According to r2SCAN+rVV10, La4SrTe6 (Cmcm) has a formation energy relative to the convex hull of 45 meV/atom, a cohesive energy (E_coh) of 4.93 eV/atom, a N(E_F) of 0.36 per eV per atom, a band value of the electronic specific heat coefficient of 9.3 mJ/(mol K²), a density ρ of 5.87 g/cm3 and a spin-orbit-corrected formation energy per atom of -1.846 eV/atom.
At the DFT (r2SCAN) level, IrLa3Rh (C2/m) shows a formation energy relative to the convex hull of 21 meV/atom, a cohesive energy (E_coh) of 5.59 eV/atom, a N(E_F) of 0.62 per eV per atom, a band value of the electronic specific heat coefficient of 7.30 mJ/(mol K²), a density ρ of 7.88 g/cm3 and a spin-orbit-corrected formation energy per atom of -0.694 eV/atom.
According to DFT (r2SCAN), Ir3S8 (R-3) has a S_vib(50 K) of 13 J/(mol K), a S_vib(100 K) of 58 J/(mol K), a S_vib(200 K) of 164 J/(mol K), a S_vib(298 K) of 251 J/(mol K), a S_vib(600 K) of 427 J/(mol K) and a S_vib(1000 K) of 563 J/(mol K).
At the DFT (r2SCAN) level, Ba2InO5Y (Cmc2_1) shows a heat capacity at 50 K and constant volume of 45.9 J/(mol K), a heat capacity at 100 K and constant volume of 101.7 J/(mol K), a heat capacity at 200 K and constant volume of 166.5 J/(mol K), a heat capacity at 298 K and constant volume of 193.5 J/(mol K), a heat capacity at 600 K and constant volume of 216.0 J/(mol K) and a heat capacity at 1000 K and constant volume of 221.4 J/(mol K).
According to DFT (r2SCAN), Gd3WO6Cl3 (P63/m) has a heat capacity at 50 K and constant volume of 62 J/(mol K), a heat capacity at 100 K and constant volume of 140 J/(mol K), a heat capacity at 200 K and constant volume of 225 J/(mol K), a heat capacity at 298 K and constant volume of 265 J/(mol K), a heat capacity at 600 K and constant volume of 306 J/(mol K) and a heat capacity at 1000 K and constant volume of 317 J/(mol K).
According to DFT (r2SCAN), Ti3Ni4As4 (Pm) has a formation energy relative to the convex hull of 0.0 meV/atom, a cohesive energy (E_coh) of 4.77 eV/atom, a N(E_F) of 0.21 per eV per atom, a band value of the electronic specific heat coefficient of 5.4 mJ/(mol K²) and a density ρ of 7.07 g/cm3.
At the r2SCAN+rVV10 level, 6R-S2Ta shows a formation energy relative to the convex hull of 6 meV/atom, a cohesive energy (E_coh) of 6.03 eV/atom, a N(E_F) of 0.54 per eV per atom, a band value of the electronic specific heat coefficient of 3.81 mJ/(mol K²), a density ρ of 7.00 g/cm3 and a spin-orbit-corrected formation energy per atom of -1.198 eV/atom. When S2Ta (1T, P-3m1) is measured, the Sommerfeld coefficient is 1.401 mJ/(mol K²) (quenched; linear fit, low-temperature points deviate upward, low-temperature heat capacity). When S2Ta (hexagonal) is measured, the formation enthalpy is -354 kJ/mol (298 K). When S2Ta (phase not stated) is measured, the cohesive energy is 5.87 eV per atom. When S2Ta (β, hexagonal) is measured, the density is 7.05 g/cm³.
According to PBEsol+DMFT, TiAgAl2 (Fm-3m) has a coefficient of the T-linear term in the electronic heat capacity of 13.020 mJ/(mol K²).
At the r2SCAN+rVV10 level, La4N2Te3 (C2/m) shows a S_vib(50 K) of 54.9 J/(mol K), a S_vib(100 K) of 140.4 J/(mol K), a S_vib(200 K) of 260.1 J/(mol K), a S_vib(298 K) of 340.2 J/(mol K), a S_vib(600 K) of 489.6 J/(mol K) and a S_vib(1000 K) of 603.0 J/(mol K).
According to PBEsol+DMFT, a thin (110)-oriented layer of HfSeTi2 (with a thickness of about 10 Å, orientation given in the ordered crystal's own axes) has a coefficient of the T-linear term in the electronic heat capacity of 9.600 mJ/(mol K²).
According to DFT (r2SCAN), AlGa3Y4 (Pmm2) has a formation energy relative to the convex hull of 2 meV/atom, a cohesive energy (E_coh) of 4.27 eV/atom, a N(E_F) of 0.56 per eV per atom, a band value of the electronic specific heat coefficient of 10.56 mJ/(mol K²) and a density ρ of 5.06 g/cm3.
At the PBEsol+DMFT level, Rh6CuNiAl4 (I4/mmm) (-2.25% biaxial strain in the (100) plane) shows a coefficient of the T-linear term in the electronic heat capacity of 31.15 mJ/(mol K²).